Simulation summary

AM05 predicts that Li2CdSnBr6 (space group R3) has a formation enthalpy of -1.22 eV/atom.
r2SCAN gives aluminum (Al) (space group No. 189) a spectral extent of optical hyperbolicity of 0.00 eV and a mean imaginary dielectric constant ε₂ due to interband transitions at wavelengths of 800 to 2500 nm of 114.
PBEsol + spin-orbit coupling gives LaPtAuGa2 (space group P4/nmm) an unscreened plasma frequency of 4.1 eV, a ⟨v_F²⟩^(1/2) of 0.47 ×10⁶ m/s, an Allen–Dynes logarithmically averaged phonon energy of 7.5 meV, a λ-weighted rms phonon frequency √⟨ω²⟩ of 11 meV, a product λ⟨ω²⟩ of electron-phonon coupling strength and mean-square phonon energy of 84 meV² and an energy below which phonons contribute 50% of the EPC constant λ of 7.2 meV.
PBEsol+D3(BJ) predicts that the (110) facet of LiCu$_{2}$Si (space group No. 225) (8.0 Å thin film) has an average DOS within approximately ±0.2 eV of the Fermi level of 0.318 states/eV per atom.
r2SCAN predicts that In$_{3}$GaF$_{6}$ (space group No. 69) has an average Bader volume per In atom of 27.8 Å³, an average Bader volume per Ga atom of 6.5 Å³ and an average Bader volume per F atom of 14.6 Å³.
r2SCAN+rVV10 shifted to the HSE06 gap predicts that CaYbI4 (space group C2/m) has a n(589 nm) for E ⊥ bc of 1.90, a n$_{b}$(589 nm) of 1.98 and a refractive index for 589 nm light polarised parallel to the c-axis of 1.98.
r2SCAN predicts that Nd2PdPb (space group I4/mmm) (remark: 4f moments left out; the magnetic order is undecided) has a magnetization M of 0.07 μB/atom.
r2SCAN gives Zn$_{2}$TeO$_{5}$ (space group No. 15) a wavenumber ν̃ of the most intense IR line of 470 cm-1, an absolute infrared intensity of the most intense band of 769 km/mol, a summed IR intensity ΣI_IR of 5130 km/mol and a largest ω$_{LO}$ among the polar modes of 779 cm-1.
r2SCAN+U+rVV10 predicts that CoTeO$_{4}$ (space group No. 10) has an isochoric specific heat capacity (298 K) of 0.440 J g⁻¹ K⁻¹.
r2SCAN gives Zr$_{3}$Ga$_{2}$ (space group No. 127) a reflectivity for light of wavelength 450 nm of 40 %, a reflectivity for light of wavelength 550 nm of 42 %, a reflectivity for light of wavelength 633 nm of 42 % and a reflectivity for light of wavelength 650 nm of 43 %.
r2SCAN gives BaErCuS$_{3}$ (space group No. 63) (at a temperature of 300 K) a median group velocity of heat-carrying phonons along the direction of highest thermal conductivity of 1.5 km/s and a median relaxation time of heat-carrying phonons along the highest-κ direction of 11 ps.
r2SCAN+rVV10 predicts that Pt2CrS6 (space group C2/m) has a G of 17.6 GPa, a Young modulus of 47.6 GPa, a Poisson's ratio (μ) of 0.35, a mass density of 6.19 g cm⁻³, a B of 47.2 GPa and a universal anisotropy index A^U of 7.1.